[hybrid DFT (HSE06)] NaLiPdTe2 (space group Cmc2_1, orthorhombic): calculated direct band gap = 1.56 eV
[DFT (r2SCAN)] Cd2Al3O6 (space group I-43m, cubic): total magnetic moment per atom = 0.00 μ_B/atom